SOGGA run on ZrTa (space group P4/nmm) finished: volume = 20 Å³/atom
r2SCAN+rVV10 with HSE06 band edges run on anti-Ruddlesden-Popper Ca4Sb2O, Te substitutional on Sb, defect formation energy minimized over growth conditions (remark: further charges may be stable) finished: formation energy with Fermi level in mid gap = -0.38 eV
DFT (r2SCAN) run on ScMn2SiC (space group Cmcm) finished: density = 5.07 g/cm³, energy above competing phases = 28 meV/atom, cohesive energy = 5.00 eV/atom, states at Fermi level = 0.41 per eV per atom
hybrid DFT (HSE06) run on Cs2AgGa3F12 (space group R-3m) finished: theoretical band gap = 4.9 eV